Simulation summary

At the r²SCAN level, L21 HfNi₂Al shows a volume of 13.7 Å³/atom.